DFT results

r2SCAN+rVV10 run on glassy Zn24.9W8Ga7.2O59.8 (remark: a learned potential made the glass; this method failed its lab check; its conductivities tend to be low) finished: AF thermal conductivity at 600 K = 0.698 W/m·K
BLYP run on TaZr2 (space group Cmmm) finished: mean density of states in a window of roughly ±0.2 eV centred on E_F = 1.764 states/eV per atom
r2SCAN meta-GGA run on O12Ru3Sr (space group R3c, #161) (remark: has imaginary modes; without LO-TO splitting) finished: highest-frequency Γ mode without LO–TO splitting = 969 cm^-1
r2SCAN+rVV10 run on CuI5Li4 (space group R3m, #160) finished: electron density-of-states effective mass = 0.41 mₑ, effective density of states in the conduction band at 300 K = 6.7e+18 per cm³, energy distance from the lowest conduction band to the next = 1.20 eV, valence-band hole effective mass = 1.2 mₑ, m_h* (DOS) = 2.4 mₑ, N_V (300 K) = 9.5e+19 per cm³
r2SCAN+rVV10 run on RbNaHfBr6 (space group P-31c) finished: average QTAIM charge of Rb = 0.86 e, average QTAIM charge of Na = 0.87 e, average QTAIM charge of Hf = 2.35 e, average QTAIM charge of Br = -0.68 e
r2SCAN meta-GGA run on In2Mg5Sn2 (space group C2/m, #12) finished: average atomic basin volume of magnesium from Bader analysis = 8.9 Å3, average atomic basin volume of indium from Bader analysis = 36.6 Å3, average atomic basin volume of tin from Bader analysis = 49.5 Å3
DFT (PBE) run on CsGdHgSe3 (space group Cmcm, #63) (remark: in its own antiferromagnetic order) finished: magnetization M = 0.00 μ_B/atom
r2SCAN meta-GGA run on AlNaO2 (space group Ia-3d, #230) finished: magnetization M = 0.00 μ_B/atom
r2SCAN with HSE06 band edges run on BaO2Zn (space group P3121, #152), vacant O site (VO), growth conditions giving the lowest defect formation energy (remark: further charges may be stable) finished: formation energy E_f of the defect with charge +2 for a Fermi level at the top of the valence band = -3.04 eV, formation energy E_f of the defect with charge +1 for a Fermi level at the top of the valence band = -1.02 eV, formation energy E_f of the defect with charge 0 for a Fermi level at the top of the valence band = 1.35 eV
r2SCAN meta-GGA run on K2NiF4-type O4Sr2Zr finished: magnetization M = 0.00 μ_B/atom
HSE06 with spin–orbit coupling run on CaF12Nb2 (space group C2, #5), holes (remark: The holes are so heavy that they may hop rather than move in bands, which the calculation assumes) finished: Seebeck coefficient (1e+18 cm⁻³ doping, 300 K) = 834 μV K⁻¹, Seebeck coefficient (1e+19 cm⁻³ doping, 300 K) = 636 μV K⁻¹, Seebeck coefficient (1e+20 cm⁻³ doping, 300 K) = 438 μV K⁻¹, Seebeck coefficient (1e+21 cm⁻³ doping, 300 K) = 244 μV K⁻¹
DFT (PBEsol) run on CuGe2NZr (space group P4/mmm, #123) finished: E_f = 0.01 eV per atom
r2SCAN+rVV10 run on Nb(110) on WSi2(001) (molybdenum disilicide structure) finished: film–substrate separation = 1.94 Å
r2SCAN shifted to the HSE06 gap run on Ca3N3Nb (space group Cmcm, #63) finished: long-wavelength limit of the optical refractive index n_∞ = 3.11, ε_inf = 9.64, Δn(λ → ∞) = 1.616, double refraction for 589 nm light = 1.493, direct-transition absorption onset at α = 1 × 10⁴ cm⁻¹ = 1.20 eV
HSE06 hybrid DFT run on Hf2Na2PuSe6 (space group C2/m, #12) finished: computed band-gap energy = 0.00 eV
r2SCAN with spin–orbit coupling run on wurtzite-stannite CdCu2GeS4 (space group Pmn21, #31) (remark: The undoped crystal's own electrons and holes change the coefficient by 10 μV/K or more up to 10¹⁹ per cm³ at 900 K, and the second set's often at heavier doping and lower temperature too. Those values hang on the gap, and on giving electrons and holes the same relaxation time. r2SCAN usually makes a gap too narrow. HSE06 gives these bands a gap of 1.67 eV) finished: Seebeck coefficient S (undoped, DOS scattering, 600 K) = -666 μV K⁻¹, Seebeck coefficient S (undoped, DOS scattering, 900 K) = -434 μV K⁻¹
r2SCAN+rVV10 shifted to the HSE06 gap run on Cd2SnS4 (space group I-4) finished: n_⊥c (λ = 589 nm) = 2.55, n (E ∥ c, λ = 589 nm) = 2.56
DFT (PBEsol) run on Cl5Cs2Sc (space group P4/mmm, #123) finished: Hill-averaged shear modulus G_H = 7.19 GPa, polycrystalline Young's modulus (Hill) = 18.03 GPa, c11 = 19.81 GPa, c12 = 2.08 GPa, c13 = 6.81 GPa
r2SCAN meta-GGA run on HfN2Ra (space group P4/nmm, #129) finished: bulk modulus = 103 GPa
r2SCAN meta-GGA run on La3Pt6Zn2 (space group Im-3m, #229) finished: electric field gradient (EFG) V_zz at lanthanum nuclei = 16.0 ×10²¹ V/m², EFG asymmetry parameter η at the La site = 0.00, magnitude of e²qQ/h at the La site = 79.9 MHz, highest-frequency La NQR line = 17.1 MHz, electric field gradient (EFG) V_zz at zinc nuclei = 11.1 ×10²¹ V/m², EFG asymmetry parameter η at the Zn site = 0.00
r2SCAN meta-GGA run on Zr4IrCu (space group I422) finished: CIE L* = 80, redness (a*) = 1, yellowness (b*) = 2, CIE 1976 a,b chroma = 2
TPSS run on HgIn4P4S (space group R3m, #160) finished: electron effective mass = 0.05 mₑ
HSEsol run on A15 IrMo3 finished: mean density of states in a window of roughly ±0.4 eV centred on E_F = 0.840 states/eV per atom
r2SCAN meta-GGA run on glassy Ti13.4Zr9.9Y7.4Lu4.6O64.7 (remark: a learned potential made the glass) finished: DC dielectric constant = 25.030